DFT (LDA) predicts that CaZn<sub>2</sub>PI<sub>3</sub> (Pm, monoclinic) has a volume of the unit cell (7 atoms) of 213.1 Å³ and a volume per atom of 30.44 Å³.
DFT (LDA) predicts that BaMgAsF (P4/nmm) has a volume of the unit cell (8 atoms) of 174.3 Å³.
r2SCAN+U gives LiBaNi(AsO4)2 (P1) a volume of the unit cell of 162.9 Å³ and a number of atoms in the cell of 13.
hybrid DFT (HSE06) gives V2Cr4C3N3 (P3m1) a volume of the unit cell (12 atoms) of 96.67 Å³.
HSE06+D3 predicts that rhombohedral BS has a volume of the unit cell (hexagonal axes, Z = 6) of 157.7 Å³ and a volume per atom of 13.14 Å³.
r2SCAN-L gives Pd<sub>2</sub>Au<sub>2</sub>Zn (I4/mmm, tetragonal) a volume of the unit cell of 159.4 Å³ and a number of atoms in the cell of 10.
DFT (PBE) predicts that CsCl-type CsAu (Pm-3m, cubic) has a volume of the unit cell (2 atoms) of 83.40 Å³.
MACE-MPA-0 (machine-learned potential) predicts that SrPd<sub>2</sub>AsP (I4mm, tetragonal) has a volume of the unit cell (10 atoms) of 191.6 Å³.